Simulation summary

Within LDA, In2BiO2 (space group Fmmm) is found to have a cell volume (Z = 4) of 367.5 Å³ and a volume per atom of 18.38 Å³.